DFT results

[MS1] monoclinic SrCaTeO5 (Cm, #8): calculated smallest direct gap = 3.317 eV
[r2SCAN+U] rhombohedral FeGa(BO3)2 (R-3, #148): energy above hull = 5 meV/atom, density = 4.59 g/cm³